Q: What does DFT (PBEsol) give for Sr3Tl6As4P2 (P-1)?
A: The mixing enthalpy with respect to R$\bar{3}$m SrTl$_2$As$_2$ and R$\bar{3}$m SrTl$_2$P$_2$ is 1.911 meV/atom.